[r2SCAN+U] LiFeGe₂O₆ in C2/c, monoclinic: E above hull = 13 meV per atom, mass density = 4.63 g/cm^3
[r²SCAN] InGa₂N₃ in Cmc2₁, orthorhombic, 600 K: upper cut-off frequency enclosing 50% of the integrated spectral thermal conductivity κ(ω) = 76 1/cm, upper cut-off frequency enclosing 90% of the integrated spectral thermal conductivity κ(ω) = 206 1/cm
[r²SCAN] ScHf3Zr2 in P-62m: ε2 at 3 eV excluding the intraband (Drude) term = 18, ε2 at 5 eV excluding the intraband (Drude) term = 6.9
[HSE] BaMg2Bi2 in P-3m1, (10-10) surface, ending in half a plane of Ba over MgBi, from the bulk band edges: E_vac − E_CBM = 1.90 eV